Simulation summary

tetragonal Hf2FeIr (#123)
functional: r²SCAN
unit cell volume: 66.24 Å³
number of formula units Z: 1

monoclinic Sr2AgAuPSb (#8)
functional: HSE
conventional cell volume: 624.4 Å³
number of atoms in the cell: 24

cubic LiPt2Ga (#225)
functional: GGA-PBE
cell volume V: 222.4 Å³
number of atoms in the cell: 16
volume per atom: 13.90 Å³

cubic Ni3Si (#225)
functional: GGA-PBEsol
unit cell volume (Z = 4): 167.3 Å³

tetragonal Sc2Ir5P2 (#123)
functional: r²SCAN
unit cell volume: 135.3 Å³
number of formula units Z: 1

Zn2MoO4(TeO3) (P21)
functional: r²SCAN0
unit cell volume: 308.4 Å³
number of atoms in the cell: 22

monoclinic BaB2Br8 (#15)
functional: r²SCAN+rVV10
unit-cell volume (Z = 4): 1332 Å³

NiCoS4 (C2/m)
functional: r²SCAN+rVV10
conventional cell volume: 181.7 Å³
number of atoms in the cell: 12